Simulation summary

strained cells' levels (r2SCAN, without spin-orbit coupling) gives Zn2BiSb3 (space group P41) (temperature: 900, bands: hse06, carriers: electrons, doping: 19) a conduction-band deformation potential of 1.5 eV. r2SCAN meta-GGA predicts that ilmenite-type MgSnO3 (space group R-3) has a fixed-lattice temperature coefficient of the bandgap dE_g/dT around 300 K using r2SCAN phonons of -0.677 meV/K. r2SCAN meta-GGA gives Au4ZnSn (space group P2/m) a mean imaginary dielectric constant ε₂ due to interband transitions at wavelengths of 800 to 2500 nm of 50. r2SCAN meta-GGA predicts that La3Pt2Ga4 (space group C2/m, monoclinic) has an electron occupation of the 4s subshell per gallium atom of 1.1, a barycentre of the filled part of the Ga 4s band referenced to the Fermi energy of -6.25 eV, an electron occupation of the 4p subshell per gallium atom of 2.1 and a barycentre of the filled part of the Ga 4p band referenced to the Fermi energy of -2.24 eV.